Calculated properties

We ran r2SCAN meta-GGA on BaCu4SnP2 [No. 123] and found that its unit cell volume (8 atoms) is 151.8 Å³.
When SiC [R3m] is calculated with optB88-vdW, the unit cell volume (hexagonal axes) is 185.4 Å³ and the number of atoms in the cell is 12.
When Si5C4Sn [No. 1] is calculated with PET-OMat-S (machine-learned potential), the unit cell volume is 132.2 Å³ and the number of formula units Z is 1.
When Mg2GaBi [No. 123] is calculated with r2SCAN meta-GGA, the unit cell volume (4 atoms) is 91.80 Å³.
We ran GGA-PBEsol on rock-salt GeSe [Fm-3m] and found that its unit cell volume is 171.6 Å³ and its number of formula units Z is 4.
We ran r2SCAN meta-GGA on La3Al [No. 59] and found that its unit cell volume (8 atoms) is 245.6 Å³.
We ran r2SCAN+D3 on K2ZnSn2Se6 [No. 130] and found that its unit cell volume is 1301 Å³, its number of formula units Z is 4 and its volume per atom is 29.56 Å³.
When SrSbO3 [No. 12] is calculated with SevenNet-l3i5 (machine-learned potential), the unit cell volume (Z = 4) is 295.6 Å³.